r2SCAN run on monoclinic Hf6C5N in C2/m, No. 12 finished: bulk modulus B_0 = 253 GPa
r2SCAN run on SrMg2GaGe in I4mm finished: spectral extent of optical hyperbolicity = 0.37 eV, mean imaginary part of the interband dielectric function from 800 to 2500 nm = 12
r2SCAN run on orthorhombic SnZn5Se4Te2 in Pmm2, No. 25 finished: density of states within about 0.4 eV of the Fermi energy = 0.260 states/eV per atom
r²SCAN+rVV10 with HSE06 band edges run on cubic AcH2(111) contact on monoclinic Ba2Bi2O5(10-1) (remark: this method failed a lab check: a barrier's change between two metals on one substrate) finished: n-type Schottky barrier = -0.233 eV, p-type Schottky barrier = 2.96 eV
r²SCAN+rVV10 run on Sc3Se4 in C2/m finished: average volume per atom = 22.6 Å³ per atom
r2SCAN run on cubic Ta3AgBa4O12 in Im-3m, No. 229 finished: band gap pressure coefficient = -44.2 meV/GPa, theoretical slope of E_g versus the natural logarithm of volume = 6.39 eV, bulk modulus under hydrostatic loading = 144 GPa
r2SCAN run on trigonal SnGaLiF6 in P312, No. 149 finished: average Bader charge of Li = 0.92 e, average Bader charge of Ga = 2.19 e, average Bader charge of Sn = 1.72 e, average Bader charge of F = -0.80 e
PBEsol run on (11-22) hexagonal Ta5N6 surface in P63/mcm, No. 193 finished: surface energy per unit area = 2.34 J/m^2